Calculated properties

compound	space group	system	functional	remark	result
tetragonal MgZrPt4Zn2	P4/mmm	-	r2SCAN	-	Im ε_inter at ħω = 3 eV 16; Im ε_inter at ħω = 5 eV 8.5
tetragonal Sr2Al	I4/mmm	-	r2SCAN	-	EFG Vzz (Sr) 0.37 ×10²¹ V/m²; Sr-site field-gradient asymmetry parameter 0.00; Sr quadrupolar coupling magnitude 2.75 MHz; highest ν_NQR(Sr) 0.459 MHz; EFG Vzz (Al) -0.67 ×10²¹ V/m²; Al-site field-gradient asymmetry parameter 0.00
hexagonal NbMoN2	P-6m2	-	r2SCAN	-	compression modulus 349 GPa
orthorhombic YU3P4	Cmmm	-	r2SCAN	-	Im ε_inter at ħω = 3 eV 9.6; Im ε_inter at ħω = 5 eV 7.6
orthorhombic-I HfO2	-	hafnium self-interstitial	r2SCAN with HSE06 band edges	further charges may be stable	zero-phonon line (ZPL) for hole capture at q = +3 3.64 eV; E_rel (h⁺ capture at q = +3) 0.72 eV; average phonon energy ⟨ħω⟩ for hole trapping at a defect of charge +3 70 meV; classical hole capture barrier (q = +3) 2.94 eV; luminescence band maximum for radiative capture of a hole by the defect with charge +3 2.91 eV; PL band width W(300 K) for hole capture by the +3 state 0.57 eV
tetragonal K2BaTa2O7	I4/mmm	-	r2SCAN + spin-orbit coupling	-	valence-band spin splitting 0.00 meV; linear-in-k valence-band spin-splitting parameter 0.00 eV Å; spin splitting of the conduction band 0.00 meV; spin-splitting parameter α of the conduction band 0.00 eV Å
triclinic RuSi4P4	P1	-	r2SCAN	-	average LO phonon energy 43 meV
tetragonal Hf2Pd2Al	P4/mbm	-	r2SCAN	-	EFG Vzz (Hf) 17.2 ×10²¹ V/m²; Hf-site field-gradient asymmetry parameter 0.47; Hf quadrupolar coupling magnitude 1399 MHz; highest ν_NQR(Hf) 293 MHz; EFG Vzz (Pd) 11.3 ×10²¹ V/m²; Pd-site field-gradient asymmetry parameter 0.37
rhombohedral LuInO3	R-3	temperature: 300	Boltzmann equation in r2SCAN	-	Tr(κL)/3 (r2SCAN, T = 300 K) 11.6 W/mK; smallest principal value of the lattice thermal conductivity tensor at 300 K from the Boltzmann transport equation with r²SCAN 11.26 W/mK; κL,max/κL,min at 300 K (r2SCAN, BTE) 1.05; average frequency-normalised phonon linewidth at 300 K (Boltzmann transport, r2SCAN) 1.92 %; wave-like tunneling fraction of the lattice thermal conductivity at 300 K from the Boltzmann transport equation with r2SCAN 2.36 %
orthorhombic Cr2S2IBr	Pmm2	-	r2SCAN+rVV10	-	mh* (∥ b) 0.56 mₑ; effective mass of holes in the c direction 3.2 mₑ; a-axis hole effective mass 3.8 mₑ
monoclinic Ag5BiS5	C2/m	-	r2SCAN	-	Fermi-level density of states 0.37 per eV per atom
tetragonal HfPt5Ge	P4/mmm	-	r2SCAN	-	resistivity × MFP, worst axis 51.5 ×10⁻¹⁶ Ω m²
trigonal La2TeO6	P321	-	r2SCAN	-	V/N 15.5 Å3/atom
tetragonal Zr4Cr4Si7 (110) surface	I4/mmm	outermost layer 0.5 Si (out of 3 Si), subsurface half a layer of Cr, 2.5 Si (out of 3 Si) and 2 Si	r2SCAN	-	surface formation energy 1.89 J/m²
trigonal KCdZn2(BO3)2F	P-31c	-	r2SCAN	without LO-TO splitting	maximum zone-center phonon frequency (no LO-TO splitting) 1243 cm⁻¹
orthorhombic LaYRhGa	Amm2	-	r2SCAN	-	EFG Vzz (Rh) -16.0 ×10²¹ V/m²; Rh-site field-gradient asymmetry parameter 0.84; EFG Vzz (Ga) -1.48 ×10²¹ V/m²; Ga-site field-gradient asymmetry parameter 0.77; Ga quadrupolar coupling magnitude 6.13 MHz; highest ν_NQR(Ga) 3.36 MHz
monoclinic Ca4CrCo2C5	C2/m	-	r2SCAN	-	resistivity × MFP, worst axis 207 ×10⁻¹⁶ Ω m²
rhombohedral CdInSbS	R3m	for T = 600 K	r2SCAN+rVV10	-	frequency at 50% cumulative lattice thermal conductivity 28 cm⁻¹; frequency at 90% cumulative lattice thermal conductivity 60 cm⁻¹
hexagonal MgMoN2	P63/mmc	vacancy on the magnesium sublattice, defect formation energy minimized over growth conditions	r2SCAN with HSE06 band edges	-	E_form (EF at midgap) -0.08 eV
RuPdAl2	P4/mmm	(001) surface	r2SCAN	-	E_vac − EF 3.78 eV
orthorhombic SrCaAuAl	Amm2	-	r2SCAN	-	hyperbolic bandwidth 0.00 eV; mean interband ε″ (800–2500 nm) 25
Cd replacing Ga or In at the interface of In0.5Ga0.5P grown on GaAs(001)	-	impurity sheet density 1.56×10¹⁴ cm⁻²	r2SCAN	-	ΔE (substituting for In in bulk In0.5Ga0.5P, relative to the main interface site) 0.29 eV; ΔE (substituting for Ga in bulk In0.5Ga0.5P, relative to the main interface site) 0.15 eV
hexagonal SrAgP	P63/mmc	oxygen dopant on a phosphorus site	r2SCAN with HSE06 band edges	-	transition level ε(+/0) measured from the VBM 0.25 eV; transition level ε(+/0) measured down from the CBM 0.64 eV; transition level ε(0/-) measured from the VBM 0.44 eV; transition level ε(0/-) measured down from the CBM 0.45 eV
cubic Rb2TiF6	-	hole transport	HSE06 + spin-orbit coupling	The holes are so heavy that they may hop rather than move in bands, which the calculation assumes	Seebeck coefficient α for a doping density of 1e+18/cm³ at 300 K 855 μV/K; Seebeck coefficient α for a doping density of 1e+19/cm³ at 300 K 656 μV/K; Seebeck coefficient α for a doping density of 1e+20/cm³ at 300 K 458 μV/K; Seebeck coefficient α for a doping density of 1e+21/cm³ at 300 K 259 μV/K
monoclinic AgCd2InS4	Cm	-	r2SCAN+rVV10	-	mh* (∥ b) 0.33 mₑ; effective mass of holes in the c direction 3.0 mₑ; effective mass of holes normal to the (100) plane 27 mₑ
tetragonal TlInSe2	-	for T = 300 K	r2SCAN+rVV10	-	median group velocity of heat-carrying phonons along the direction of highest thermal conductivity 1.5 km/s; median heat-carrier lifetime in the most thermally conductive direction 2.1 ps
tetragonal Ba2PdAg3Sb4	P-4m2	lead dopant on a silver site (4-fold site), 1/12 substitution	r2SCAN	-	ΔE_sub 0.77 eV
triclinic Ti7S12	P-1	-	r2SCAN	-	elastic stiffness constant C44 35.3 GPa; elastic stiffness constant C55 32.1 GPa; elastic stiffness constant C66 60.9 GPa; elastic stiffness constant C14 -1.2 GPa; elastic stiffness constant C15 -0.5 GPa; elastic stiffness constant C16 0.5 GPa
Ag2GeTe3	Cmc21	-	r2SCAN + spin-orbit coupling	The undoped crystal's own electrons and holes change the coefficient by 10 μV/K or more up to 10¹⁸ per cm³ at 300 K, up to 10¹⁹ at 600 K and up to 10²⁰ at 900 K, and the second set's often at heavier doping and lower temperature too. Those values, of which some even have their sign reversed, hang on the gap, and on giving electrons and holes the same relaxation time. r2SCAN usually makes a gap too narrow. HSE06 gives these bands a gap of 0.44 eV	σaa/τ at zero doping and T = 300 K 0.042 ×10¹⁸ per Ω m s; σaa/τ at zero doping and T = 600 K 0.39 ×10¹⁸ per Ω m s; σaa/τ at zero doping and T = 900 K 1.3 ×10¹⁸ per Ω m s; σbb/τ at zero doping and T = 300 K 0.046 ×10¹⁸ per Ω m s; σbb/τ at zero doping and T = 600 K 0.48 ×10¹⁸ per Ω m s; σbb/τ at zero doping and T = 900 K 1.8 ×10¹⁸ per Ω m s
BaMg2Hf2O7	I4/mmm	electrons	r2SCAN + spin-orbit coupling	-	maximum power factor per unit relaxation time (PF/τ) at 300 K 8.6 ×10¹⁰ W/(m K² s); maximum power factor per unit relaxation time (PF/τ) at 600 K 22 ×10¹⁰ W/(m K² s); maximum power factor per unit relaxation time (PF/τ) at 900 K 45 ×10¹⁰ W/(m K² s)
Pu3Au4Al2	C2/m	-	r2SCAN	-	calculated VBM–CBM gap 0.00 eV
In2P2S6	Pc	-	r2SCAN+rVV10 shifted to the HSE06 gap	-	long-wavelength refractive index 2.70; optical permittivity ε_opt 7.27; real part of the complex refractive index at 589 nm 2.78; birefringence Δn at long wavelengths 0.189; birefringence at 589 nm 0.333; direct absorption onset at α = 1 μm⁻¹ 1.43 eV